Simulation summary

r2SCAN and r2SCAN+rVV10 run on CuH10C10P2O2I (space group C2, No. 5) finished: ε(0) = 4.0
DFT-r2SCAN run on Sr2Ni4ZnGe3 (space group P-4m2, No. 115) finished: ε1 at 633 nm = -6.4, ε2 at 633 nm = 13
DFT-r2SCAN run on ScGa5Al (space group P4/mmm, No. 123) finished: Sc 3d contribution to N(EF) in states per eV per Sc atom = 0.46, Ga 4s contribution to N(EF) in states per eV per Ga atom = 0.11, Ga 4p contribution to N(EF) in states per eV per Ga atom = 0.23, Al 3p contribution to N(EF) in states per eV per Al atom = 0.091
the Wannier-Mott model (on r2SCAN's masses and permittivity) run on wurtzite-stannite Li2CdGeS4 (remark: by the Wannier-Mott model) finished: theoretical Eb of the optical-gap exciton = 0.15 eV